Simulation summary

| Compound | Symmetry | Case | Functional | Mean width of the phonons, as a share of their frequency, at 300 K by the Boltzmann equation in r2SCAN, with one element's mass changed [%] | Share of the lattice thermal conductivity that is tunnelling between modes at 300 K by the Boltzmann equation in r2SCAN, with one element's mass changed [%] | Share of the heat-carrying phonons' scattering that is by four-phonon collisions at 300 K by the Boltzmann equation in r2SCAN, with one element's mass changed [%] | Free path beyond which half of the heat is carried at 300 K by the Boltzmann equation in r2SCAN, with one element's mass changed [nm] |
|---|---|---|---|---|---|---|---|
| Ac₂MnO₅ | Pnma | temperature: 300, mass of: Mn, mass: 192.2 | Boltzmann equation in r2SCAN, with Mn's mass set to 192.2 | 3.41 | 24.89 | 8.5 | 12.4 |